Calculated properties

When 2H-WTe₂ is calculated with r2SCAN with spin–orbit coupling, the energy separation of the spin-split valence bands is 0.00 meV, the coefficient α of the SOC-induced valence-band spin splitting is 0.00 eV Å, the spin splitting of the conduction band is 0.00 meV and the spin-splitting parameter α of the conduction band is 0.00 eV Å.
We ran DFT-PBEsol on Ti₄Ga₂GeC (space group P-3m1) and found that its formation enthalpy is -0.6 eV atom⁻¹.